First-principles data

[r2SCAN + spin-orbit coupling] CsLiSO4 [Pnma], holes: thermoelectric power (TEP) at room temperature with doping of 1e+18 per cubic centimetre = 718 μV K⁻¹, thermoelectric power (TEP) at room temperature with doping of 1e+19 per cubic centimetre = 519 μV K⁻¹, thermoelectric power (TEP) at room temperature with doping of 1e+20 per cubic centimetre = 322 μV K⁻¹, thermoelectric power (TEP) at room temperature with doping of 1e+21 per cubic centimetre = 137 μV K⁻¹